According to HSE, SrRhTeO$_6$ (P312, trigonal) (remark: the magnetic order is undecided) has a total spin moment of 1.00 μB/formula unit.

At the r²SCAN+rVV10 level, Ca$_2$Ir$_2$Ga (C2/c, monoclinic) shows a net magnetic moment of 0.00 μB per formula unit.